According to PET-MAD-S 1.6 (machine-learned potential), Sc₈CuRuRh₂ (I4/mmm) has a unit cell volume of 465.6 Å³, a number of atoms in the cell of 24 and a volume per atom of 19.40 Å³.
At the r2SCAN meta-GGA level, CaFe₃Co₂ (P6/mmm) shows a volume of the unit cell of 88.62 Å³, a number of atoms in the cell of 6 and a volume per atom of 14.77 Å³.
According to r²SCAN+U, K₄Ti₂Ta₂O₁₁ (R3̄m) has a cell volume (hexagonal axes, 57 atoms) of 824.2 Å³ and a volume per atom of 14.46 Å³.
At the DFT (PBEsol) level, Ti2Ga2C (P63/mmc) shows a cell volume (Z = 2) of 145.4 Å³ and a volume per atom of 14.54 Å³.
According to r²SCAN+D3(BJ), Sn₂S₃Se (Cm) has a unit cell volume of 286.5 Å³ and a number of formula units Z of 2.
According to HSE06 hybrid DFT, GaPO₄ (I4̄) has a unit cell volume (Z = 2) of 185.3 Å³ and a volume per atom of 15.44 Å³.
At the r2SCAN meta-GGA level, MnCrO₃ (P1̄) shows a unit cell volume (10 atoms) of 99.00 Å³.
According to r2SCAN meta-GGA, Nb₄NiSi (P4/mcc) has a volume of the unit cell (12 atoms) of 191.4 Å³.
At the r2SCAN meta-GGA level, LaRuIrP2 (I-4m2) shows a cell volume (10 atoms) of 180.3 Å³.
At the r2SCAN meta-GGA level, LiSr2AlSi2 (Ibam) shows a volume of the unit cell (24 atoms) of 572.9 Å³.
According to PET-OMat-S (machine-learned potential), Cs₂VI₃F (Immm) has a volume of the conventional unit cell (Z = 2) of 541.7 Å³ and a volume per atom of 38.69 Å³.
According to r2SCAN meta-GGA, AgInCl3Br (P1) has a volume of the unit cell of 189.9 Å³ and a number of formula units Z of 1.
According to r²SCAN+rVV10, YInBi₂ (P2₁/m) has a unit cell volume of 232.1 Å³ and a number of atoms in the cell of 8.
At the SevenNet-0 (machine-learned potential) level, BaMn₂As₂ (I4/mmm) shows a unit cell volume (10 atoms) of 209.7 Å³.
According to MS2, hcp Hf (P63/mmc) has a unit cell volume of 43.13 Å³ and a number of atoms in the cell of 2.
According to HSE06 hybrid DFT, Y₂TiNiCu₂Al₃ (Amm2) has a unit cell volume (Z = 2) of 315.1 Å³.
At the DFT (PBE) level, Cs₂NaYF₆ (Fm3̄m) shows a unit cell volume (Z = 4) of 779.6 Å³.
At the BLYP level, ZnTe (F-43m) shows a unit cell volume of 252.8 Å³ and a number of formula units Z of 4.
At the DFT (PBE) level, CaIrO3-type Ga₂O₃ (Cmcm) shows a unit cell volume (Z = 4) of 193.2 Å³.
At the HSEsol level, CsBa₂Br₅ (P2₁/c) shows a unit-cell volume (Z = 4) of 1174 Å³.
According to HSE06 hybrid DFT, chalcopyrite CuGaSe₂ has a unit cell volume of 354.6 Å³ and a number of formula units Z of 4.
At the DFT-LDA level, InGaO₃ (R32) shows a unit cell volume (hexagonal axes, Z = 6) of 328.6 Å³ and a volume per atom of 10.95 Å³.
At the r2SCAN meta-GGA level, Cs₂UO₄ (I4/mmm) shows a cell volume of 290.2 Å³, a number of formula units Z of 2 and a volume per atom of 20.73 Å³.
According to HSE06 hybrid DFT, NaCaIrH₆ (P4₂/mmc) has a unit cell volume of 186.6 Å³ and a number of formula units Z of 2.
According to DFT (PBEsol), Sc₂HfAlC (P4/mmm) has a unit-cell volume of 87.51 Å³, a number of atoms in the cell of 5 and a volume per atom of 17.50 Å³.
According to HSE06 hybrid DFT, Ca4Al3GaAs4O4 (P1) has a cell volume V of 311.8 Å³ and a number of atoms in the cell of 16.
According to rev-vdW-DF2, GeInSbTe₄ (R3m) has a unit cell volume (hexagonal axes) of 650.7 Å³, a number of atoms in the cell of 21 and a volume per atom of 30.98 Å³.
According to r2SCAN meta-GGA, delafossite AgScO2 (R-3m) has a volume of the unit cell (hexagonal axes) of 165.4 Å³ and a number of atoms in the cell of 12.
According to r2SCAN meta-GGA, Pb7Ge4Si (P3m1) has a cell volume (Z = 1) of 397.0 Å³.
According to r2SCAN meta-GGA, SrScS2 (R-3m) has a unit cell volume (hexagonal axes, Z = 3) of 261.2 Å³ and a volume per atom of 21.77 Å³.
At the r2SCAN meta-GGA level, Au₄Ag₃In₂ (C2/m) shows a unit cell volume (18 atoms) of 328.4 Å³.
According to DFT (PBE), rock-salt ZrN (Fm-3m) has a cell volume of 97.11 Å³, a number of formula units Z of 4 and a volume per atom of 12.14 Å³.